DFT results

O3-NaScO2, temperature: 300, grain: 20, mass of: Na, mass: 6.9 | Boltzmann equation in r2SCAN, with Na's mass set to 6.9 | relative coherence contribution to the lattice thermal conductivity at room temperature (BTE, r2SCAN, one element's mass changed): 1.00 % | four-phonon scattering fraction for heat-carrying modes at room temperature from the Boltzmann transport equation with r2SCAN and an altered atomic mass for one element: 8.0 % | phonon mean free path at 50% cumulative lattice thermal conductivity at room temperature (BTE, r2SCAN, one element's mass changed): 21.1 nm | a-axis lattice thermal conductivity κ_lat at room temperature with mass substitution on one element (r2SCAN, phonon BTE): 23.04 W m-1 K-1 | κ_l,b (300 K, BTE, r2SCAN, mass substitution on one element): 23.04 W m-1 K-1 | lattice thermal conductivity along the c axis at room temperature (BTE, r2SCAN, one element's mass modified): 7.83 W m-1 K-1
Ag2PbO2 [C2/c], temperature: 300, mass of: Ag, mass: 300.0 | Boltzmann equation in r2SCAN, with Ag's mass set to 300 | relative coherence contribution to the lattice thermal conductivity at room temperature (BTE, r2SCAN, one element's mass changed): 7.66 % | four-phonon scattering fraction for heat-carrying modes at room temperature from the Boltzmann transport equation with r2SCAN and an altered atomic mass for one element: 23.7 % | phonon mean free path at 50% cumulative lattice thermal conductivity at room temperature (BTE, r2SCAN, one element's mass changed): 8.2 nm | a-axis lattice thermal conductivity κ_lat at room temperature with mass substitution on one element (r2SCAN, phonon BTE): 2.01 W m-1 K-1 | κ_l,b (300 K, BTE, r2SCAN, mass substitution on one element): 1.14 W m-1 K-1 | lattice thermal conductivity along the c axis at room temperature (BTE, r2SCAN, one element's mass modified): 1.87 W m-1 K-1
antiperovskite Ca3SnO [Pm-3m], temperature: 300, mass of: Sn, mass: 72.6 | Boltzmann equation in r2SCAN, with Sn's mass set to 72.6 | relative coherence contribution to the lattice thermal conductivity at room temperature (BTE, r2SCAN, one element's mass changed): 3.46 % | four-phonon scattering fraction for heat-carrying modes at room temperature from the Boltzmann transport equation with r2SCAN and an altered atomic mass for one element: 12.1 % | phonon mean free path at 50% cumulative lattice thermal conductivity at room temperature (BTE, r2SCAN, one element's mass changed): 14.2 nm | a-axis lattice thermal conductivity κ_lat at room temperature with mass substitution on one element (r2SCAN, phonon BTE): 7.74 W m-1 K-1 | κ_l,b (300 K, BTE, r2SCAN, mass substitution on one element): 7.74 W m-1 K-1 | lattice thermal conductivity along the c axis at room temperature (BTE, r2SCAN, one element's mass modified): 7.74 W m-1 K-1